First-principles data

Ca2RuRhO6 (C2/m)
functional: PBEsol
total magnetic moment: 0.32 μB/formula unit

Sc3Hg4C (Immm)
functional: r²SCAN
total magnetic moment: 1.03 μB/formula unit

CaGe2P2 (R-3m, rhombohedral)
functional: r2SCAN+rVV10
total magnetic moment: 0.00 μB/formula unit

Sr4HfCr3O12 (Cmmm, orthorhombic)
functional: PBE+U
remark: another spin order may be lower
total magnetic moment: 2.0 μB/formula unit

Tl3InSe3 (P-1, triclinic)
functional: r2SCAN+rVV10
total magnetic moment: 0.00 μB/formula unit

LiSr3In2 (P-3m1)
functional: r²SCAN
total magnetic moment: 0.05 μB/formula unit

Sc2Ga4O9 (P63/mcm)
functional: r²SCAN
total magnetic moment: 0.00 μB/formula unit

marcasite NaO2
functional: r2SCAN+rVV10
total magnetic moment: 0.00 μB/formula unit